SnTaS$_{4}$ (tin tantalum sulfide) in C2/m by r²SCAN+rVV10 → states at the Fermi level per eV per atom of its element (Sn 5s) 0.39, states at the Fermi level per eV per atom of its element (Sn 5p) 0.035, states at the Fermi level per eV per atom of its element (Ta 5d) 1.37, states at the Fermi level per eV per atom of its element (S 3p) 0.17
Ti$_{2}$Zn$_{5}$Si (titanium zinc silicide) in Pbam by r2SCAN → states at the Fermi level per eV per atom of its element (Ti 3d) 1.08, states at the Fermi level per eV per atom of its element (Zn 3d) 0.010, states at the Fermi level per eV per atom of its element (Si 3p) 0.071
Cs$_{2}$OsP$_{2}$ (cesium osmium phosphide) in Ibam by r²SCAN+rVV10 → states at the Fermi level per eV per atom of its element (Os 5d) 0.98, states at the Fermi level per eV per atom of its element (P 3p) 0.65
LaCoRhAs$_{2}$ (lanthanum cobalt rhodium arsenide) in P4/nmm by r2SCAN → states at the Fermi level per eV per atom of its element (La 5d) 0.47, states at the Fermi level per eV per atom of its element (La 4f) 0.093, states at the Fermi level per eV per atom of its element (Co 3d) 0.81, states at the Fermi level per eV per atom of its element (Rh 4d) 0.40, states at the Fermi level per eV per atom of its element (As 4s) 0.038, states at the Fermi level per eV per atom of its element (As 4p) 0.27
intermetallic ScZr$_{2}$Ni$_{2}$ in C2/m by r2SCAN → states at the Fermi level per eV per atom of its element (Sc 3d) 0.64, states at the Fermi level per eV per atom of its element (Zr 4d) 0.81, states at the Fermi level per eV per atom of its element (Ni 3d) 0.25
MgScTiS$_{4}$ (magnesium scandium titanium sulfide) in Imma by r2SCAN → states at the Fermi level per eV per atom of its element (Sc 3d) 0.089, states at the Fermi level per eV per atom of its element (Ti 3d) 1.40, states at the Fermi level per eV per atom of its element (S 3p) 0.041
Zr$_{3}$Zn$_{2}$O (zirconium zinc oxide) in P4$_{1}$32 by r2SCAN → states at the Fermi level per eV per atom of its element (Zr 4d) 1.10, states at the Fermi level per eV per atom of its element (Zn 3d) 0.022, states at the Fermi level per eV per atom of its element (O 2p) 0.075
intermetallic BaMg$_{2}$In$_{2}$ in I4/mmm by r2SCAN → states at the Fermi level per eV per atom of its element (Ba 5d) 0.51, states at the Fermi level per eV per atom of its element (In 5s) 0.037, states at the Fermi level per eV per atom of its element (In 5p) 0.69
intermetallic Y$_{7}$Pd$_{2}$Pt$_{2}$ in Imm2 by r2SCAN → states at the Fermi level per eV per atom of its element (Y 4d) 1.06, states at the Fermi level per eV per atom of its element (Pd 4d) 0.13, states at the Fermi level per eV per atom of its element (Pt 5d) 0.19
intermetallic Ti$_{5}$FeRh$_{6}$ in Immm by r2SCAN → states at the Fermi level per eV per atom of its element (Ti 3d) 0.73, states at the Fermi level per eV per atom of its element (Fe 3d) 0.53, states at the Fermi level per eV per atom of its element (Rh 4d) 0.28
C$_{4}$Cr$_{16}$Si in C2/m by r2SCAN → states at the Fermi level per eV per atom of its element (Cr 3d) 0.70, states at the Fermi level per eV per atom of its element (Si 3p) 0.13, states at the Fermi level per eV per atom of its element (C 2p) 0.087
Mn$_{2}$Co$_{4}$Sn$_{2}$C (manganese cobalt tin carbide) in I4/mmm by r2SCAN → states at the Fermi level per eV per atom of its element (Mn 3d) 0.31, states at the Fermi level per eV per atom of its element (Co 3d) 0.80, states at the Fermi level per eV per atom of its element (Sn 5s) 0.029, states at the Fermi level per eV per atom of its element (Sn 5p) 0.13, states at the Fermi level per eV per atom of its element (C 2p) 0.25
intermetallic CoRh$_{5}$Ga$_{6}$ in Immm by r2SCAN → states at the Fermi level per eV per atom of its element (Co 3d) 0.40, states at the Fermi level per eV per atom of its element (Rh 4d) 0.45, states at the Fermi level per eV per atom of its element (Ga 4s) 0.051, states at the Fermi level per eV per atom of its element (Ga 4p) 0.15
intermetallic Pd$_{12}$CuAl$_{3}$ in P4/mmm by r2SCAN → states at the Fermi level per eV per atom of its element (Pd 4d) 0.86, states at the Fermi level per eV per atom of its element (Cu 3d) 0.33, states at the Fermi level per eV per atom of its element (Al 3p) 0.15
ScCo3P2 in C2/m by r2SCAN → states at the Fermi level per eV per atom of its element (Sc 3d) 0.26, states at the Fermi level per eV per atom of its element (Co 3d) 0.47, states at the Fermi level per eV per atom of its element (P 3p) 0.12
intermetallic CuAgZn$_{2}$ in P4/mmm by r2SCAN → states at the Fermi level per eV per atom of its element (Cu 3d) 0.068, states at the Fermi level per eV per atom of its element (Ag 4d) 0.037, states at the Fermi level per eV per atom of its element (Zn 3d) 0.005
Mg14MnAl in P-6m2 by r2SCAN → states at the Fermi level per eV per atom of its element (Mn 3d) 0.70, states at the Fermi level per eV per atom of its element (Al 3p) 0.49
WCo$_{2}$B$_{4}$ (tungsten cobalt boride) in Immm by r2SCAN → states at the Fermi level per eV per atom of its element (W 5d) 0.30, states at the Fermi level per eV per atom of its element (Co 3d) 0.49, states at the Fermi level per eV per atom of its element (B 2p) 0.062
PtAu$_{2}$Sb$_{6}$ (platinum gold antimonide) in P$\bar{3}$1m by r²SCAN+rVV10 → states at the Fermi level per eV per atom of its element (Pt 5d) 0.29, states at the Fermi level per eV per atom of its element (Au 5d) 0.15, states at the Fermi level per eV per atom of its element (Sb 5s) 0.069, states at the Fermi level per eV per atom of its element (Sb 5p) 0.38
SbSe$_{2}$Te$_{3}$Y$_{6}$ in C2/m by r²SCAN+rVV10 → states at the Fermi level per eV per atom of its element (Y 4d) 0.73, states at the Fermi level per eV per atom of its element (Sb 5s) 0.007, states at the Fermi level per eV per atom of its element (Sb 5p) 0.089, states at the Fermi level per eV per atom of its element (Te 5s) 0.005, states at the Fermi level per eV per atom of its element (Te 5p) 0.080, states at the Fermi level per eV per atom of its element (Se 4p) 0.038
La$_{2}$TiPd$_{3}$Sb$_{4}$ (lanthanum titanium palladium antimonide) in P$\bar{4}$m2 by r2SCAN → states at the Fermi level per eV per atom of its element (La 5d) 0.55, states at the Fermi level per eV per atom of its element (La 4f) 0.087, states at the Fermi level per eV per atom of its element (Ti 3d) 0.86, states at the Fermi level per eV per atom of its element (Pd 4d) 0.16, states at the Fermi level per eV per atom of its element (Sb 5s) 0.036, states at the Fermi level per eV per atom of its element (Sb 5p) 0.19
Ca3Mg12Rh4 in P63/mmc by r2SCAN → states at the Fermi level per eV per atom of its element (Ca 3d) 0.56, states at the Fermi level per eV per atom of its element (Rh 4d) 0.42
SrMgAgGe$_{2}$ (strontium magnesium silver germanide) in I$\bar{4}$m2 by r2SCAN → states at the Fermi level per eV per atom of its element (Sr 4d) 0.18, states at the Fermi level per eV per atom of its element (Ag 4d) 0.057, states at the Fermi level per eV per atom of its element (Ge 4s) 0.023, states at the Fermi level per eV per atom of its element (Ge 4p) 0.35
SrMg3In4 in P4/mmm by r2SCAN → states at the Fermi level per eV per atom of its element (Sr 4d) 0.38, states at the Fermi level per eV per atom of its element (In 5s) 0.083, states at the Fermi level per eV per atom of its element (In 5p) 0.38
LaAg$_{2}$Si$_{2}$ (lanthanum silver silicide) in I4/mmm by r2SCAN → states at the Fermi level per eV per atom of its element (La 5d) 0.39, states at the Fermi level per eV per atom of its element (La 4f) 0.076, states at the Fermi level per eV per atom of its element (Ag 4d) 0.053, states at the Fermi level per eV per atom of its element (Si 3p) 0.26
La2Rh4PtSn3 in P-4m2 by r2SCAN → states at the Fermi level per eV per atom of its element (La 5d) 0.61, states at the Fermi level per eV per atom of its element (La 4f) 0.085, states at the Fermi level per eV per atom of its element (Rh 4d) 0.53, states at the Fermi level per eV per atom of its element (Pt 5d) 0.63, states at the Fermi level per eV per atom of its element (Sn 5s) 0.063, states at the Fermi level per eV per atom of its element (Sn 5p) 0.37
intermetallic Ba$_{2}$AgAu$_{7}$ in P$\bar{4}$m2 by r2SCAN → states at the Fermi level per eV per atom of its element (Ba 5d) 0.29, states at the Fermi level per eV per atom of its element (Ag 4d) 0.030, states at the Fermi level per eV per atom of its element (Au 5d) 0.053
CuTiSn$_{2}$S$_{5}$ (copper titanium tin sulfide) in Cmc2$_{1}$ by r²SCAN+rVV10 → states at the Fermi level per eV per atom of its element (Cu 3d) 0.10, states at the Fermi level per eV per atom of its element (Ti 3d) 0.10, states at the Fermi level per eV per atom of its element (Sn 5s) 0.14, states at the Fermi level per eV per atom of its element (Sn 5p) 0.079, states at the Fermi level per eV per atom of its element (S 3p) 0.13
G-phase Al$_{16}$Co$_{7}$Ti$_{6}$ by r2SCAN → states at the Fermi level per eV per atom of its element (Ti 3d) 1.25, states at the Fermi level per eV per atom of its element (Co 3d) 0.86, states at the Fermi level per eV per atom of its element (Al 3p) 0.20
GeTe$_{2}$Y$_{3}$ in Immm by r²SCAN+rVV10 → states at the Fermi level per eV per atom of its element (Y 4d) 0.53, states at the Fermi level per eV per atom of its element (Ge 4s) 0.003, states at the Fermi level per eV per atom of its element (Ge 4p) 0.098, states at the Fermi level per eV per atom of its element (Te 5s) 0.003, states at the Fermi level per eV per atom of its element (Te 5p) 0.063
Pd$_{14}$CuAs (palladium copper arsenide) in Amm2 by r2SCAN → states at the Fermi level per eV per atom of its element (Pd 4d) 1.19, states at the Fermi level per eV per atom of its element (Cu 3d) 0.31, states at the Fermi level per eV per atom of its element (As 4s) 0.099, states at the Fermi level per eV per atom of its element (As 4p) 0.28
Ba$_{3}$YTc$_{2}$O$_{9}$ (barium yttrium technetium oxide) in P6$_{3}$/mmc by r2SCAN → states at the Fermi level per eV per atom of its element (Ba 5d) 0.058, states at the Fermi level per eV per atom of its element (Y 4d) 0.025, states at the Fermi level per eV per atom of its element (Tc 4d) 1.62, states at the Fermi level per eV per atom of its element (O 2p) 0.26